tetragonal Y4Te7 [P-42m]
functional: r2SCAN+rVV10
remark: metallic, and in good metals electrons carry most of the heat
bulk modulus divided by modulus of rigidity: 1.88
longitudinal elastic wave velocity (v_l): 4.06 km/s
shear sound velocity: 2.26 km/s
average sound velocity: 2.52 km/s
Debye temp.: 242 K
κ_min: 0.50 W m⁻¹ K⁻¹

orthorhombic Cd4Te3S [Pmm2], n-type conduction
functional: r2SCAN + SOC
maximum PF/τ at 300 K: 1.2 ×10¹⁰ W/(m K² s)
maximum PF/τ at 600 K: 3.4 ×10¹⁰ W/(m K² s)
maximum PF/τ at 900 K: 6.1 ×10¹⁰ W/(m K² s)

tetragonal TlPuSe4 [P4/nbm]
functional: r2SCAN+rVV10
conduction-band effective mass: 1.50 m₀

CaMg14Sn [Amm2]
functional: DFT-r2SCAN
V/N: 23.5 Å³/atom

monoclinic Bi2NiRhO6 [P21/c]
functional: r2SCAN+U
Bi 6s projected DOS at the Fermi level (states/eV per Bi atom): 0.072
Bi 6p projected DOS at the Fermi level (states/eV per Bi atom): 0.039
Ni 3d projected DOS at the Fermi level (states/eV per Ni atom): 0.049
Rh 4d projected DOS at the Fermi level (states/eV per Rh atom): 0.92
O 2p projected DOS at the Fermi level (states/eV per O atom): 0.20

monoclinic V5O12 [P21/c]
functional: r2SCAN+U
remark: the magnetic order is undecided
net spin moment: 0.06 Bohr magnetons per atom

C-type Pr2O3 (100)/Cu2ZnSnS4 (100)
functional: r2SCAN+rVV10 with HSE06 band edges
remark: 4f levels left out
VBO (film relative to the substrate): -1.32 eV
CBO (film relative to the substrate): 2.39 eV

tetragonal Ca2Pd3GaGe4 [P-4m2]
functional: DFT-r2SCAN
volume-normalized absorption cross section of a small nanosphere in water (400–700 nm): 23 μm²/μm³
volume-normalized absorption cross section of a small nanosphere in water (700–1350 nm): 6.3 μm²/μm³

tetragonal Ag2InGaTe4 [I-4], In antisite on the Ag site, site 2a at 0 0 0
functional: r2SCAN+rVV10 with HSE06 band edges
ZPL (h⁺ capture at q = 0): 0.69 eV
lattice reorganization energy λ (h⁺ capture, initial q = 0): 0.37 eV

RhB [P63/mmc], (10-10) surface, 5.8 Å film
functional: DFT-PBEsol
calculated E_g: 0.00 eV

eta-Ti3N2 [R-3m]
functional: DFT-PBEsol
lowest optical phonon frequency at Γ (imaginary shown as negative): 139.7 cm-1

Lu2O3 [R-3c], holes
functional: r2SCAN + SOC
maximum PF/τ at 300 K: 9.1 ×10¹⁰ W/(m K² s)
maximum PF/τ at 600 K: 17 ×10¹⁰ W/(m K² s)
maximum PF/τ at 900 K: 19 ×10¹⁰ W/(m K² s)

trigonal Fe6SiGe2 [P31m], neutral Fe monovacancy (13-fold site), 27-atom cell, from the pure elements
functional: DFT-PBEsol
energy of formation: 1.04 eV

orthorhombic HgCdS2 [Pmn21], La at the Hg position, in the growth that favours it most
functional: r2SCAN+rVV10 with HSE06 band edges
formation energy with the Fermi level at midgap: 0.73 eV

monoclinic KNiGa2(PO4)3·2H2O [C2/c], at 300 K
functional: r2SCAN+U
κ_ph: 1.5 W m⁻¹ K⁻¹
isotope-pure lattice thermal conductivity (LTC): 1.5 W m⁻¹ K⁻¹
constant-volume heat capacity: 2.24 MJ/(m³ K)

cubic Ta15W [Pm-3m]
functional: DFT-r2SCAN
V/N: 17.9 Å³/atom

zircon-type ScVO4 [I41/amd], Zn on Sc's site
functional: r2SCAN, against HSE06's band edges
donor energy level below the bottom of the conduction band: 3.24 eV
acceptor CTL w.r.t. VBM: 0.92 eV
trap depth of the deepest defect level, relative to the nearest band edge: 0.92 eV
defect PL peak position: 2.75 eV
classical carrier capture barrier ΔE_b: 2.78 eV

GaAs1−xSbx (x = 0.4375)–InP heterointerface (substrate: InP(001))
functional: HSE06 + SOC
CBO (second layer relative to the first layer): -0.094 eV
VBO (first layer relative to the second layer): 0.787 eV
calculated bandgap of the first layer: 0.690 eV
calculated bandgap of the second layer: 1.384 eV

cubic RbPaS3 [Pm-3m], interstitial S, in the growth that favours it most
functional: r2SCAN+rVV10 with HSE06 band edges
remark: further charges may be stable
defect formation energy ΔH_D,q (q = 0, E_F = E_V): 0.15 eV
defect formation energy ΔH_D,q (q = -1, E_F = E_V): 2.03 eV
defect formation energy ΔH_D,q (q = -2, E_F = E_V): 3.34 eV

Y3Ag4AlS8 [C2/m]
functional: r2SCAN+rVV10
number of 4d electrons per silver atom in filled states: 9.8
band center ε_4d − E_VBM of occupied Ag states: -3.20 eV
number of 4d electrons per yttrium atom in filled states: 1.8
number of 3p electrons per aluminum atom in filled states: 1.6
number of 3p electrons per sulfur atom in filled states: 4.8
band center ε_3p − E_VBM of occupied S states: -2.96 eV

triclinic Ac2BiIrO8 [P-1], at 300 K
functional: DFT-r2SCAN
median speed of the phonons responsible for heat conduction along the easiest heat-flow direction: 1.9 km/s
median lifetime of the phonons responsible for heat conduction along the easiest heat-flow direction: 17 ps

orthorhombic CaZrO3 [Pnma]
functional: DFT-r2SCAN
formation energy relative to the convex hull: 59 meV/atom
cohesive energy of the solid: 6.79 eV atom⁻¹
crystal density: 4.95 g/cm3
measured: density 4.621 g/cm³ (perovskite type, X-ray cell volume)

beta-Li3TaO4, Re at the Ta position, 1 in 4
functional: DFT-PBEsol
total spin magnetic moment of the cell: 2 μ_B

ScInO3 [R-3], (10-14) surface, ending in O over 2 O, from the bulk band edges
functional: DFT-r2SCAN
conduction band minimum below the vacuum level: 3.58 eV